At the r²SCAN+SOC level, Pd₂Pt₃Ag [P-3m1] shows a MAE per unit volume of -1.72 MJ/m³, a magnetocrystalline anisotropy energy of -0.33 meV per magnetic atom and a spin-only saturation magnetization μ₀M_s of 0.19 T.